DFT results

Compound & Symmetry & Method & Result \\
\hline
triclinic K2MgPu3O12 & #2 & DFT-r2SCAN & electron mass (at 13° from [01−1]) 2.9 m_e; electron mass (at 17° from [1−10]) 12 m_e \\
NiAs2O4 & P42/mbc & r2SCAN+U & electron mass (in the ab plane) 1.2 m_e; electron mass (along c) 1.1 m_e \\
LiSn(CO3)(PO4) & P21/m & DFT-r2SCAN & electron mass (along b) 0.51 m_e; electron mass (at 2° from [10−1]) 0.92 m_e; electron mass (at 28° from [101]) 1.0 m_e \\
monoclinic KHgSbS3 & #15 & r2SCAN+rVV10 & electron mass (at 16° from the normal to the ab plane) 0.28 m_e; electron mass (at 16° from a) 0.86 m_e; electron mass (along b) 3.0 m_e \\